First-principles data

Formula	Space group	Functional	Result
NaLiSn₂N₂	Pmc2₁, No. 26	r2SCAN+rVV10	net magnetic moment 0.00 μB per formula unit
GdBi₂AuO₆	P2/m, No. 10	r2SCAN meta-GGA	total magnetic moment per formula unit 0.00 μB
BiIr₂O₇	P2₁/c, No. 14	r2SCAN+rVV10	total spin moment 0.00 μB per formula unit
La₃O₄I	P4/mmm, No. 123	r2SCAN+rVV10	total magnetic moment 0.00 μB per formula unit